DFT results

tetragonal HfNi2ZnAl4 (#139), point defect Ti_Hf, substitution level 1/4 by r²SCAN+SOC => density of states within about 0.4 eV of the Fermi energy 0.377 states/eV per atom
Y4AuCu2Zn (R-3m), Cd substituting for Au, 1 in 4 by r²SCAN+SOC => density of states within about 0.4 eV of the Fermi energy 0.652 states/eV per atom